Calculated properties

Formula  Space group  Case  expt.  Method  Remark  Result
ZrRhPdZn  F-43m  -  -  r²SCAN  -  colour CIELAB (L*) 70; colour CIELAB (a*) -1; colour CIELAB (b*) -4; colour CIELAB (C*) 4
orthorhombic AgCo2La2  Cmmm  -  -  r²SCAN  -  net magnetic moment 0.0 μB/atom
wurtzite-derived cadmium germanium nitride  -  N on the Cd site  -  r2SCAN with HSE06 band edges  -  unpaired electrons (charge +3) 0.00; unpaired electrons (charge +2) 1; unpaired electrons (charge +1) 0.00; unpaired electrons (charge 0) 1
tetragonal Ca2OSnSr  P4/mmm  -  -  r²SCAN  -  lowest optical phonon at the zone centre (negative if imaginary) 91.09 cm⁻¹
orthorhombic CoTaTi  Fmmm  -  -  r²SCAN  -  width of hyperbolic range 0.00 eV; mean interband ε2 from 800 to 2500 nm 57
trigonal Br6InMgNa  P-31c  -  -  r2SCAN+rVV10  -  hole mass (in the ab plane) 12 m_e; hole mass (along c) 1.7 m_e
orthorhombic BiO4Re  Cmcm  -  -  r²SCAN  -  elastic constant (C11) 465 GPa; elastic constant (C12) 83.5 GPa; elastic constant (C13) 114 GPa; elastic constant (C22) 201 GPa; elastic constant (C23) 73.6 GPa; elastic constant (C33) 224 GPa
rhombohedral chromium aluminum carbide (Cr2AlC)  R3m  vanadium incorporated on the Cr sublattice (site 2 of 2), 1 out of 14  -  GGA-PBEsol  -  substitution energy -0.7 eV
monoclinic Bi2STe2  P2_1/m  holes  -  HSE06 with spin–orbit coupling  -  highest power factor over relaxation time (300 K) 17 ×10¹⁰ W/(m K² s); highest power factor over relaxation time (600 K) 28 ×10¹⁰ W/(m K² s); highest power factor over relaxation time (900 K) 32 ×10¹⁰ W/(m K² s)
monoclinic Al3Be2Ir5Mn2Se16  P2/m  -  -  r²SCAN  -  bulk modulus 88 GPa
Mg0.875Hg0.125Se/CdSe0.5S0.5 heterojunction on a (001) Mg0.875Hg0.125Se substrate  -  -  -  HSE06 with spin–orbit coupling  -  electron barrier from the first layer into the second -0.661 eV; hole barrier from the first layer into the second -0.305 eV; calculated first layer's gap 2.646 eV; calculated second layer's gap 1.681 eV
triclinic C14H11FN2OS  P-1  -  -  r2SCAN+rVV10  -  field gradient Vzz (O) -15.1 ×10²¹ V/m²; field gradient's asymmetry (O) 0.15; quadrupole coupling size (O) 9.35 MHz; highest NQR line (O) 2.79 MHz; field gradient Vzz (S) 20.1 ×10²¹ V/m²; field gradient's asymmetry (S) 0.88
tetragonal BaCu4O17P4Ti  P42_12  300 K  -  r²SCAN  -  lattice thermal conductivity within one 100 nm grain (a) 2.5 W/(m K); lattice thermal conductivity within one 100 nm grain (b) 2.5 W/(m K); lattice thermal conductivity within one 100 nm grain (c) 1.5 W/(m K)
Rh4CuGa5  P4/mmm  -  -  r²SCAN  metallic, and in good metals electrons carry most of the heat  bulk over shear modulus 2.73; longitudinal sound speed 5.25 km/s; transverse sound speed 2.60 km/s; mean sound speed 2.92 km/s; Debye temperature 366 K; minimum lattice thermal conductivity 1.0 W/(m K)
orthorhombic CoCuGe4Y2  Amm2  -  -  r²SCAN  -  bulk modulus 104 GPa
C4H6N2O7SSr  P-1  -  -  r2SCAN with spin–orbit coupling  -  valence spin splitting 0.00 meV; valence spin splitting coefficient α 0.00 eV Å; conduction spin splitting 0.00 meV; conduction spin splitting coefficient α 0.00 eV Å
orthorhombic platinum tetrafluoride (PtF4)  Fdd2  300 K  -  r²SCAN  -  cubic forces at classical thermal displacements percent of harmonic 17; four phonon percent of heat carrying phonons scattering 14; tunnelling percent of conductivity 5
tetragonal Mg14NiO16Zn  P4/mmm  -  -  r2SCAN+U  -  field gradient Vzz (Zn) -0.35 ×10²¹ V/m²; field gradient's asymmetry (Zn) 0.00; quadrupole coupling size (Zn) 1.03 MHz; highest NQR line (Zn) 0.309 MHz; field gradient Vzz (Ni) 0.29 ×10²¹ V/m²; field gradient's asymmetry (Ni) 0.00
fcc calcium  -  -  longitudinal speed of sound 4180 m/s (α (Cu type, fcc)), transverse speed of sound 2.49 km/s, Debye temperature 230 K (fcc)  vdW-DF-cx  -  longitudinal speed of sound 4.14 km/s; transverse speed of sound 2.23 km/s; Debye temperature 209 K
hexagonal GeSi  P-6m2  -  -  r²SCAN  -  rms displacement along one axis at 298 K (Ge) 0.079 Å; rms displacement along one axis at 298 K (Si) 0.079 Å
trigonal Cs2GdTe4Y  P-3m1  -  -  r2SCAN+rVV10  -  sizes of spin moments (with spin-orbit coupling, Gd) 7.01 μB
beta-yttrium pyrosilicate  C2/m  Mg incorporated on the Y sublattice, Δμ at the growth limit of lowest defect ΔHf  -  r2SCAN with HSE06 band edges  further charges may be stable  formation energy with Fermi level at valence band top (charge 0) 1.86 eV; formation energy with Fermi level at valence band top (charge -1) 3.53 eV
monoclinic AlBr2I  C2/m  -  -  HSE06+D3  -  volume 31 Å³/atom
hexagonal cesium vanadium trichloride (CsVCl3)  P6_3/mmc  -  -  r2SCAN+U+rVV10  -  mean field temperature 507 K; Curie Weiss temperature -540 K; magnon bandwidth 85 meV; fastest magnon speed 38 km/s